With r2SCAN, we obtain for La2O2(CN2) in P63/mmc a V_zz at the O nucleus of -0.43 ×10²¹ V/m², a η_Q(O) of 0.00, an absolute value of the nuclear quadrupole coupling constant of oxygen of 0.269 MHz, a frequency of the uppermost O NQR line of 0.081 MHz, a V_zz at the N nucleus of 1.33 ×10²¹ V/m² and a η_Q(N) of 0.00.

Calculations on ZrSnSe4 in Pmn21 with r2SCAN+rVV10 yield a V_zz at the Zr nucleus of 3.75 ×10²¹ V/m², a η_Q(Zr) of 0.60, an absolute value of the nuclear quadrupole coupling constant of zirconium of 16.0 MHz, a frequency of the uppermost Zr NQR line of 4.51 MHz, a V_zz at the Sn nucleus of 6.06 ×10²¹ V/m² and a η_Q(Sn) of 0.14.

With r2SCAN+U+rVV10, we obtain for rhombohedral Br₈Na₃NiTl₃ in R3̄m a V_zz at the Na nucleus of 0.37 ×10²¹ V/m², a η_Q(Na) of 0.37, an absolute value of the nuclear quadrupole coupling constant of sodium of 0.925 MHz, a frequency of the uppermost Na NQR line of 0.473 MHz, a V_zz at the Tl nucleus of -8.99 ×10²¹ V/m² and a η_Q(Tl) of 0.60.

Calculations on hexagonal CsO₂Y in P6₃/mmc with r2SCAN yield a V_zz at the O nucleus of 0.088 ×10²¹ V/m², a η_Q(O) of 0.00, an absolute value of the nuclear quadrupole coupling constant of oxygen of 0.054 MHz and a frequency of the uppermost O NQR line of 0.016 MHz.

With r2SCAN+rVV10, we obtain for triclinic C₁₆H₁₉BrO₃S in P1̄ a V_zz at the S nucleus of -2.71 ×10²¹ V/m², a η_Q(S) of 0.52, an absolute value of the nuclear quadrupole coupling constant of sulfur of 4.55 MHz, a frequency of the uppermost S NQR line of 2.38 MHz, a V_zz at the Br nucleus of 73.4 ×10²¹ V/m² and a η_Q(Br) of 0.05.

Calculations on orthorhombic BeRa₂Sb₂ in Ibam with r2SCAN+rVV10 yield a V_zz at the Ra nucleus of -10.4 ×10²¹ V/m², a η_Q(Ra) of 0.91, a V_zz at the Be nucleus of 0.026 ×10²¹ V/m², a η_Q(Be) of 0.34, an absolute value of the nuclear quadrupole coupling constant of beryllium of 0.034 MHz and a frequency of the uppermost Be NQR line of 0.017 MHz.

With r2SCAN, we obtain for orthorhombic KNiS₃U in Cmcm a V_zz at the K nucleus of -0.74 ×10²¹ V/m², a η_Q(K) of 0.47, an absolute value of the nuclear quadrupole coupling constant of potassium of 1.07 MHz, a frequency of the uppermost K NQR line of 0.556 MHz, a V_zz at the Ni nucleus of -4.83 ×10²¹ V/m² and a η_Q(Ni) of 0.58.

Calculations on monoclinic AgCl₆CuMn in C2/c with r2SCAN+U yield a V_zz at the Mn nucleus of 0.47 ×10²¹ V/m², a η_Q(Mn) of 0.45, an absolute value of the nuclear quadrupole coupling constant of manganese of 3.75 MHz and a frequency of the uppermost Mn NQR line of 1.08 MHz.

With r2SCAN+rVV10, we obtain for monoclinic In₃S₆Sb in P2₁/m a V_zz at the Sb nucleus of -15.3 ×10²¹ V/m², a η_Q(Sb) of 0.04, an absolute value of the nuclear quadrupole coupling constant of antimony of 201 MHz and a frequency of the uppermost Sb NQR line of 60.4 MHz.

With r2SCAN, we obtain for ZrNi12In3 in P4/mmm a V_zz at the Zr nucleus of 1.38 ×10²¹ V/m², a η_Q(Zr) of 0.00, an absolute value of the nuclear quadrupole coupling constant of zirconium of 5.88 MHz and a frequency of the uppermost Zr NQR line of 1.76 MHz.

Calculations on Rb2FeIF6 in I4/mmm with r2SCAN+U yield a V_zz at the I nucleus of 233 ×10²¹ V/m², a η_Q(I) of 0.00, an absolute value of the nuclear quadrupole coupling constant of iodine of 3879 MHz and a frequency of the uppermost I NQR line of 1164 MHz.

Calculations on tetragonal HfMoSn in I4mm with r2SCAN yield a V_zz at the Hf nucleus of -8.16 ×10²¹ V/m², a η_Q(Hf) of 0.00, an absolute value of the nuclear quadrupole coupling constant of hafnium of 665 MHz, a frequency of the uppermost Hf NQR line of 142 MHz, a V_zz at the Mo nucleus of -7.64 ×10²¹ V/m² and a η_Q(Mo) of 0.00.

With r2SCAN, we obtain for tetragonal GaMoNi₁₄ in P4/mmm a V_zz at the Mo nucleus of -1.47 ×10²¹ V/m², a η_Q(Mo) of 0.00, an absolute value of the nuclear quadrupole coupling constant of molybdenum of 0.784 MHz, a frequency of the uppermost Mo NQR line of 0.235 MHz, a V_zz at the Ga nucleus of -0.31 ×10²¹ V/m² and a η_Q(Ga) of 0.00.

Calculations on monoclinic C₆H₁₈Cl₄P₂W in P2₁/c with r2SCAN+rVV10 yield a V_zz at the W nucleus of -44.0 ×10²¹ V/m², a η_Q(W) of 0.09, a V_zz at the P nucleus of -7.69 ×10²¹ V/m² and a η_Q(P) of 0.02.

With r2SCAN+rVV10, we obtain for monoclinic ClCsTe₂U in P2₁/m a V_zz at the Cs nucleus of -6.08 ×10²¹ V/m², a η_Q(Cs) of 0.04, an absolute value of the nuclear quadrupole coupling constant of cesium of 0.504 MHz, a frequency of the uppermost Cs NQR line of 0.108 MHz, a V_zz at the Cl nucleus of 3.06 ×10²¹ V/m² and a η_Q(Cl) of 0.81.

With r2SCAN, we obtain for monoclinic MgSr in C2/m a V_zz at the Sr nucleus of -1.23 ×10²¹ V/m², a η_Q(Sr) of 0.02, an absolute value of the nuclear quadrupole coupling constant of strontium of 9.10 MHz, a frequency of the uppermost Sr NQR line of 1.52 MHz, a V_zz at the Mg nucleus of -0.21 ×10²¹ V/m² and a η_Q(Mg) of 0.92.

Calculations on hexagonal AlBa₂InO₅ in P6₃/mmc with r2SCAN yield a V_zz at the In nucleus of -2.63 ×10²¹ V/m², a η_Q(In) of 0.00, an absolute value of the nuclear quadrupole coupling constant of indium of 49.0 MHz, a frequency of the uppermost In NQR line of 8.17 MHz, a V_zz at the Al nucleus of -0.43 ×10²¹ V/m² and a η_Q(Al) of 0.00.

With r2SCAN+U+rVV10, we obtain for tetragonal Cl₂CuO₂Pb₂ in I4/mmm a V_zz at the O nucleus of 6.76 ×10²¹ V/m², a η_Q(O) of 0.09, an absolute value of the nuclear quadrupole coupling constant of oxygen of 4.19 MHz, a frequency of the uppermost O NQR line of 1.25 MHz, a V_zz at the Cl nucleus of -0.76 ×10²¹ V/m² and a η_Q(Cl) of 0.00.

With r2SCAN+U+rVV10, we obtain for orthorhombic Cl₇Cs₃Cu₂ in Ccce a V_zz at the Cu nucleus of -11.4 ×10²¹ V/m², a η_Q(Cu) of 0.13, an absolute value of the nuclear quadrupole coupling constant of copper of 60.7 MHz and a frequency of the uppermost Cu NQR line of 30.4 MHz.

Calculations on cubic CoGa₁₂Sc₄ in Im3̄m with r2SCAN yield a V_zz at the Sc nucleus of 1.76 ×10²¹ V/m², a η_Q(Sc) of 0.00, an absolute value of the nuclear quadrupole coupling constant of scandium of 9.38 MHz, a frequency of the uppermost Sc NQR line of 2.01 MHz and a V_zz at the Co nucleus of 0.00 ×10²¹ V/m².

Calculations on orthorhombic Hf₅Ir₆Zn in Immm with r2SCAN yield a V_zz at the Zn nucleus of 0.86 ×10²¹ V/m², a η_Q(Zn) of 0.06, an absolute value of the nuclear quadrupole coupling constant of zinc of 2.55 MHz and a frequency of the uppermost Zn NQR line of 0.765 MHz.

With r2SCAN+U+rVV10, we obtain for tetragonal Cl₅CrCs₂ in P4/mmm a V_zz at the Cs nucleus of 5.88 ×10²¹ V/m², a η_Q(Cs) of 0.39, an absolute value of the nuclear quadrupole coupling constant of cesium of 0.487 MHz, a frequency of the uppermost Cs NQR line of 0.103 MHz, a V_zz at the Cr nucleus of 7.18 ×10²¹ V/m² and a η_Q(Cr) of 0.00.

Calculations on orthorhombic H₄Na₂Zn in Pnma with r2SCAN yield a V_zz at the Zn nucleus of -1.29 ×10²¹ V/m², a η_Q(Zn) of 0.52, an absolute value of the nuclear quadrupole coupling constant of zinc of 3.80 MHz and a frequency of the uppermost Zn NQR line of 1.09 MHz.

Calculations on orthorhombic CaMnN₄Zr₂ in Cmcm with r2SCAN yield a V_zz at the Ca nucleus of 2.62 ×10²¹ V/m², a η_Q(Ca) of 0.55, an absolute value of the nuclear quadrupole coupling constant of calcium of 2.59 MHz, a frequency of the uppermost Ca NQR line of 0.537 MHz, a V_zz at the Mn nucleus of 1.25 ×10²¹ V/m² and a η_Q(Mn) of 0.63.